At the r²SCAN+U level, MnCrI4 (P2/c) shows a unit-cell volume of 430.8 Å³ and a number of formula units Z of 2.

At the EAM (force field) level, orthorhombic MoNi$_{5}$Pt$_{6}$ (Immm) shows a unit-cell volume (Z = 2) of 314.5 Å³.